DFT results

[r²SCAN, intrinsic part, bands filled at 300 K] Pt3Bi2Sb [P63/mmc]: spin Hall conductivity (r2SCAN) = 806 ħ/e S/cm